Simulation summary

Calculations on CsGeSbCl$_{6}$ (space group P312) with MACE-MPA-0 (machine-learned potential) yield a unit cell volume (Z = 1) of 347.6 Å³.

Calculations on NbRuWTe6 (space group P21) with r2SCAN+rVV10 yield a unit cell volume (72 atoms) of 1894 Å³.

With r2SCAN+D3(BJ), we obtain for Pd$_{2}$AgSn$_{4}$ (space group R$\bar{3}$m) a unit cell volume (hexagonal axes) of 454.6 Å³ and a number of formula units Z of 3.

With OFR2, we obtain for lanthanum oxysulfide (La$_{2}$O$_{2}$S) (space group Pnnm) a unit cell volume of 192.5 Å³, a number of atoms in the cell of 10 and a volume per atom of 19.25 Å³.

Calculations on Cd$_{3}$HgZn$_{2}$Te$_{6}$ (space group Cm) with PET-MAD-S 1.6 (machine-learned potential) yield a unit cell volume of 788.5 Å³ and a number of formula units Z of 2.

With optB86b-vdW, we obtain for Hf$_{4}$C$_{3}$N (space group Pm$\bar{3}$m) a unit cell volume of 97.46 Å³, a number of atoms in the cell of 8 and a volume per atom of 12.18 Å³.

Calculations on Hf2ZrCo (space group Cmc21) with HSE12s yield a unit cell volume of 315.8 Å³, a number of atoms in the cell of 16 and a volume per atom of 19.74 Å³.

With rev-vdW-DF2, we obtain for Pt$_{2}$SSe$_{3}$ (space group P3m1) a unit cell volume of 119.4 Å³ and a number of formula units Z of 1.

With DFT (r2SCAN), we obtain for L21 Co$_{2}$TaSn a unit cell volume (Z = 4) of 232.5 Å³.

With DFT (PBEsol), we obtain for Sc$_{8}$Li$_{3}$Mg (space group Cm) a unit cell volume (Z = 2) of 532.3 Å³.

Calculations on Hf$_{2}$Ta$_{3}$Si$_{4}$ (space group P2$_{1}$/c) with DFT (PBEsol) yield a unit cell volume (Z = 2) of 288.7 Å³.

With DFT (r2SCAN), we obtain for NaLuO$_{2}$ (space group Fd$\bar{3}$m) a unit cell volume (64 atoms) of 830.7 Å³.

Calculations on LuYIn$_{2}$O$_{6}$ (space group Imm2) with DFT (r2SCAN) yield a unit cell volume of 264.4 Å³, a number of atoms in the cell of 20 and a volume per atom of 13.22 Å³.

With r2SCAN+U, we obtain for YFe(BO$_{3}$)$_{2}$ (space group R32) a unit cell volume (hexagonal axes, Z = 6) of 625.2 Å³ and a volume per atom of 10.42 Å³.

With DFT (PBEsol), we obtain for AuInGeSe2S2 (space group C2) a unit cell volume (Z = 2) of 331.5 Å³ and a volume per atom of 23.68 Å³.

With PET-OMAD-S (machine-learned potential), we obtain for ScIn$_{4}$GaN$_{6}$ (space group C2/m) a unit cell volume of 284.4 Å³ and a number of atoms in the cell of 24.

With BLYP, we obtain for ZrTiSi2 (space group Cmmm) (remark: doubtful: it relaxed to a cell whose proportions differ from the given one's by over 8%) a unit cell volume of 142.6 Å³ and a number of formula units Z of 2.

Calculations on RbAc$_{2}$CuTeSe$_{3}$ (space group Cc) with DFT (r2SCAN) yield a unit cell volume (32 atoms) of 974.4 Å³ and a volume per atom of 30.45 Å³.

With DFT (PBE), we obtain for barium pernitride (BaN$_{2}$) (space group Pa$\bar{3}$) a unit cell volume (12 atoms) of 248.2 Å³.

Calculations on PrRhIn$_{2}$ (space group Cmcm) with DFT (r2SCAN) yield a unit cell volume (Z = 4) of 365.6 Å³.

Calculations on ordered In0.25Ga0.25Al0.5P (space group Pm) with PET-OMat-S+D3(BJ) (machine-learned potential) yield a unit cell volume (16 atoms) of 342.9 Å³ and a volume per atom of 21.43 Å³.

Calculations on AlB (space group R$\bar{3}$m) with DFT (PBEsol) yield a unit cell volume (hexagonal axes) of 127.2 Å³ and a number of atoms in the cell of 12.

Calculations on Cs$_{2}$K$_{2}$OI$_{2}$ (space group I4/mmm) with DFT (r2SCAN) yield a unit cell volume of 567.9 Å³ and a number of formula units Z of 2.

Calculations on cerium disulfide (CeS$_{2}$) (space group Fm$\bar{3}$m) with DFT (r2SCAN) yield a unit cell volume (12 atoms) of 282.1 Å³.

Calculations on Ga$_{4}$S$_{3}$Te$_{3}$ (space group Immm) with PET-OMat-S (machine-learned potential) yield a unit cell volume of 455.8 Å³ and a number of formula units Z of 2.

With DFT (r2SCAN), we obtain for SrAg$_{2}$Se$_{2}$ (space group I4/mmm) a unit cell volume of 236.2 Å³, a number of formula units Z of 2 and a volume per atom of 23.62 Å³.

With PET-OMAD-S (machine-learned potential), we obtain for CsYS$_{2}$ (space group R$\bar{3}$m) a unit cell volume (hexagonal axes, Z = 3) of 334.6 Å³ and a volume per atom of 27.88 Å³.

With DFT (r2SCAN), we obtain for Bi6Ti3WO18 (space group P1) a unit cell volume of 367.6 Å³, a number of atoms in the cell of 28 and a volume per atom of 13.13 Å³.

Calculations on La3Y4Th4 (space group I4/mmm) with DFT (PBEsol) yield a unit cell volume (22 atoms) of 692.3 Å³ and a volume per atom of 31.47 Å³.

Calculations on SiGe (space group I-4m2) with GFN1-xTB (tight binding) yield a unit cell volume (4 atoms) of 71.52 Å³ and a volume per atom of 17.88 Å³.

With DFT (r2SCAN), we obtain for Ti$_{2}$Co$_{3}$Ga (space group P$\bar{3}$m1) a unit cell volume (Z = 1) of 75.42 Å³.

With DFT (PBEsol), we obtain for TiZr$_{2}$TaSi$_{4}$ (space group Pmm2) a unit cell volume (8 atoms) of 131.7 Å³.